DFT results

r²SCAN predicts that Lu2TiO5 in Pnma has an electrons per atom (filled shells, Lu 5d) of 1.2, a band centre from the valence band top (filled shells, Lu 5d) of -2.83 eV, an electrons per atom (filled shells, Lu 4f) of 14, a band centre from the valence band top (filled shells, Lu 4f) of -1.78 eV, an electrons per atom (filled shells, Ti 3d) of 1.9 and a band centre from the valence band top (filled shells, Ti 3d) of -3.18 eV.

r2SCAN with HSE06 band edges gives O on N's site in Sr5Ti2N6 in C2/c (site 8f at 0.06 0.48 0.38, in the growth that favours it most) (remark: further charges may be stable) a formation energy with Fermi level at valence band top (charge +1) of -1.13 eV and a formation energy with Fermi level at valence band top (charge 0) of 1.08 eV.

r2SCAN+rVV10 gives La2TeS2 in Immm (at 300 K) a lattice thermal conductivity (a) of 4.2 W/(m K), a lattice thermal conductivity (b) of 3.4 W/(m K) and a lattice thermal conductivity (c) of 2.0 W/(m K).

r2SCAN+rVV10 predicts that Fm-3m Ba2MgWO6(110) on Cmc21 BaMgF4(010) has a work of separation of 0.78 J/m², a shortest distance across of 2.53 Å and an interface dipole of 0.35 eV.

r2SCAN with HSE06 band edges gives Cu vacancy in Rb2Cu2TiS4 in P42/mcm a transition level above valence band (0/-1) of 0.13 eV and a transition level below conduction band (0/-1) of 2.51 eV.

r2SCAN with HSE06 band edges predicts that a zinc vacancy defect (Vac_{Zn}) in MgZn2Se3 in Cc (site 4a at 0.0 0.25 0.5, in the growth that favours it most) has a formation energy with Fermi level at valence band top (charge +2) of 1.41 eV, a formation energy with Fermi level at valence band top (charge 0) of 2.50 eV, a formation energy with Fermi level at valence band top (charge -1) of 2.81 eV and a formation energy with Fermi level at valence band top (charge -2) of 4.20 eV.

r²SCAN predicts that AgBiCr2O8 in I-4 has a formation energy of -1.5 eV/atom.

r2SCAN+D3(BJ) predicts that orpiment (arsenic trisulfide) (-3.6% uniaxial strain along [001], other dimensions held) has a mean electron effective mass of 1.04 m_e.